Computed values

PtTe₅ [Cmmm]; vdW-DF3-opt2; calculated band-gap energy 0.0 eV
Ca₂CoO₆W [R3]; HSE06; calculated band-gap energy 3.4 eV
Br₈K₄NaRb₃ [R3̄m]; HSE06; calculated band-gap energy 5.5 eV
Tm2GeTe4 [P4122]; r2SCAN+rVV10 (remark: 4f levels left out); calculated band-gap energy 1.4 eV
CdCu₃Mg₂Y₃ [Amm2]; r2SCAN; calculated band-gap energy 0.0 eV
ThCr2Si2-type LaCo2Si2 [I4/mmm]; r2SCAN; calculated band-gap energy 0.0 eV
CaCs₂O₈S₂ [R3̄m]; mBJ; calculated band-gap energy 7.7 eV
GaInTe₃ [P2₁/m]; HSE06+D3(BJ); calculated band-gap energy 0.5 eV
Cu₂S₄SnZn [Fmm2]; HSE06; calculated band-gap energy 1.2 eV
GaAlN2 [Pmn21], -4.5% biaxial strain in the (001) plane; rMGGAC (remark: doubtful: the run may have ended in a false, metastable or unconverged electronic or spin state); calculated band-gap energy 3.9 eV
PbYb (110) surface [P4/mmm], 5.0-Å-thick slab; HSE06; calculated band-gap energy 0.0 eV
F₄Rb₂V [I4/mmm], (001)-plane biaxial strain: +1%, cell clamped out of plane; HSE06; calculated band-gap energy 3.2 eV